TbAs(100) [Fm-3m]/BN(0001) [P6_3/mmc] interface by r2SCAN+rVV10 => shortest film–substrate distance 3.71 Å, interfacial dipole energy 0.41 eV
Te2O2SeS (Pm), -2% biaxial strain in the (001) plane by rev-vdW-DF2 (remark: doubtful: it relaxed to a cell whose proportions differ from the given one's by over 8%) => atomic volume 18.7 A^3/atom
Sc6PtAs2Se3 (C2/m) by r²SCAN (remark: metallic, and in good metals electrons carry most of the heat) => ratio of bulk to shear moduli (K/G) 1.82, longitudinal sound velocity 5.12 km/s, transverse wave speed cT 2.88 km/s, Debye sound velocity vD 3.21 km/s, T_Debye 349 K, κph,min 0.81 W/(m·K)
HfSnS2Se2 (Cm, #8) by LDA => near-Fermi-level density of states (DOS, window half-width ≈ 0.2 eV) 0.222 states/eV per atom
Sn3Pb3Si2 (P3m1, #156) by r²SCAN => min. optical phonon freq. at Γ (imag. as negative) 19.87 cm-1
AlNbO4(001) [C2/m]/Sb2AsS2(20-1) [C2/m] interface by r2SCAN+rVV10 with HSE06 band edges => VBO (AlNbO4 − Sb2AsS2) -3.81 eV, CBO (AlNbO4 − Sb2AsS2) 0.70 eV
Eu2As6O11 (P1, #1) by r²SCAN => atomic volume 15.5 A^3/atom
SrTeF6 (Fm-3m, #225) by HSE06+BSE => exciton binding energy (lowest direct state) 1.847 eV, spectral position of the lowest-energy bright exciton 3.846 eV, real part of the complex refractive index at 589 nm with excitonic effects 1.588
SrLa2S2F4 (I4/mmm, #139) by r²SCAN => electron polaron coupling constant α 2.51, electron-polaron binding energy Eb 112 meV, polaron mass for electrons 1.1 m_0, hole Fröhlich coupling constant 3.25, hole polaron binding energy 147 meV, hole polaron effective mass 2.9 m_0
W2Ru3Al (P4/mmm, #123) by HSE06 => calculated Eg 0.00 eV
Cu2SbTe2 (P6_3/mmc, #194) by r2SCAN+rVV10 => copper 3d density of states at the Fermi energy per eV per copper atom 0.15, antimony 5s density of states at the Fermi energy per eV per antimony atom 0.080, antimony 5p density of states at the Fermi energy per eV per antimony atom 0.26, tellurium 5s density of states at the Fermi energy per eV per tellurium atom 0.012, tellurium 5p density of states at the Fermi energy per eV per tellurium atom 0.66
PbCd4S3Se2 (C2/m, #12), Mn_Cd defect (next to 3 S and 3 Se), 1 in 12 by AM05 (remark: doubtful: it includes the strain energy of another functional's geometry) => substitution energy 0.54 eV